Simulation summary

PBEsol run on ZrPt6Si4 (P-6m2, hexagonal) finished: cell volume = 165.7 Å³, number of formula units Z = 1, volume per atom = 15.06 Å³